Computed values

When CsTaOBrF3 in P1 is calculated with HSE06+D3(BJ), the unit-cell volume is 155.7 Å³ and the number of atoms in the cell is 7.
We ran r²SCAN on PdTeS in Pc and found that its unit cell volume is 146.2 Å³ and its number of atoms in the cell is 6.
We ran r²SCAN on argentic fluoride in P4_12_12 and found that its cell volume V (12 atoms) is 168.2 Å³.
When C4H4CdN10 in Pbcn is calculated with r2SCAN+rVV10, the unit cell volume is 785.8 Å³ and the number of atoms in the cell is 76.
When α-manganese sulphate is calculated with r2SCAN+U, the unit cell volume is 291.4 Å³ and the number of formula units Z is 4.
We ran PET-MAD-S 1.6 (machine-learned potential) on Pd4Au3 in Immm and found that its cell volume V is 225.8 Å³ and its number of atoms in the cell is 14.
We ran r²SCAN on Ac2Fe2O3Se2 in I4/mmm and found that its unit cell volume is 330.5 Å³ and its number of atoms in the cell is 18.
When zinc-blende GaSb in F-43m is calculated with GGA-PBEsol, the conventional cell volume (8 atoms) is 228.3 Å³.
When NaBiW2O8 in I-4 is calculated with r²SCAN, the conventional cell volume (Z = 2) is 317.6 Å³.
When Ra5PS3 in P2/m is calculated with r2SCAN+rVV10, the cell volume (18 atoms) is 749.9 Å³.
We ran r²SCAN on Y3LuAg2O4 in Amm2 and found that its unit cell volume (20 atoms) is 357.4 Å³ and its volume per atom is 17.87 Å³.
When CuAg3Sn2S4Se2 in P1 is calculated with PET-OMAD-S (machine-learned potential), the volume of the conventional unit cell is 282.3 Å³, the number of atoms in the cell is 12 and the volume per atom is 23.53 Å³.
We ran r2SCAN+rVV10 on BaTh3Ir2Pt2 in Pmmn and found that its cell volume V (16 atoms) is 396.2 Å³.
When InAlAsSb in Pmm2 is calculated with PET-MAD-S 1.6 (machine-learned potential), the cell volume is 114.8 Å³, the number of formula units Z is 1 and the volume per atom is 28.69 Å³.
When Mo3Nb2Cr3N8 in Pm is calculated with MACE-MPA-0 (machine-learned potential) (remark: not the ground state; doubtful: it relaxed to a cell whose proportions differ from the given one's by over 8%), the cell volume is 158.6 Å³, the number of formula units Z is 1 and the volume per atom is 9.912 Å³.
When MgRhSb in F-43m is calculated with r²SCAN, the conventional cell volume is 238.4 Å³ and the number of atoms in the cell is 12.
When Cs4Au6S5 in P31m is calculated with r2SCAN+rVV10, the conventional cell volume (15 atoms) is 472.2 Å³.
When VMoTe4 in P-6m2 is calculated with r2SCAN+rVV10, the unit cell volume is 155.4 Å³ and the number of formula units Z is 1.
We ran GGA-PBEsol on ScInN2 in P3m1 and found that its unit cell volume is 59.13 Å³, its number of formula units Z is 1 and its volume per atom is 14.78 Å³.
When Co4Ti3Ni in Im-3m is calculated with GGA-PBEsol, the conventional cell volume is 189.4 Å³, the number of atoms in the cell is 16 and the volume per atom is 11.84 Å³.
When Pb3CdTe4 in Imma is calculated with GFN1-xTB (tight binding), the unit cell volume is 956.5 Å³ and the number of atoms in the cell is 32.
When Ga4N2PAs in P3m1 is calculated with GGA-PBE, the volume of the conventional unit cell (8 atoms) is 133.5 Å³ and the volume per atom is 16.69 Å³.
We ran HISS on SrHfPt2 in P4/mmm and found that its volume of the unit cell is 86.04 Å³ and its number of formula units Z is 1.
We ran GGA-PBEsol on MnIrSi2 in C2/m and found that its unit cell volume is 94.77 Å³ and its number of atoms in the cell is 8.
We ran LDA on WSTe in P6_3mc and found that its unit cell volume is 121.4 Å³ and its number of formula units Z is 2.
We ran PET-MAD-S 1.6 (machine-learned potential) on ZrNbAl in I4/mmm and found that its cell volume V (12 atoms) is 237.9 Å³.
When Ni12AlP3 in P4/mmm is calculated with HSE, the cell volume (16 atoms) is 166.4 Å³.
When RbNdSe2 in R-3m is calculated with r2SCAN+rVV10, the unit cell volume (hexagonal axes) is 386.3 Å³ and the number of atoms in the cell is 12.
We ran PBE+D3 on wurtzite cadmium(II) selenide and found that its cell volume V is 115.2 Å³, its number of atoms in the cell is 4 and its volume per atom is 28.81 Å³.
When Ba4AgAuO4F2 in C2/m is calculated with HSE, the volume of the conventional unit cell (Z = 2) is 547.1 Å³.
We ran r2SCAN+rVV10 on Sr2CaZr3O9 in P4/mmm and found that its conventional cell volume is 210.8 Å³ and its number of atoms in the cell is 15.
When Mg2MnRuN4 in I-4m2 is calculated with r²SCAN, the volume of the unit cell is 153.0 Å³, the number of formula units Z is 2 and the volume per atom is 9.560 Å³.